Calculated properties

compound & space group & functional & result \\
\hline
SrC2 & C2/m & r²SCAN & volume of the unit cell 232.2 Å³; number of formula units Z 4 \\
tetragonal VIr & - & GGA-PBEsol & volume of the unit cell (Z = 1) 26.94 Å³; volume per atom 13.47 Å³ \\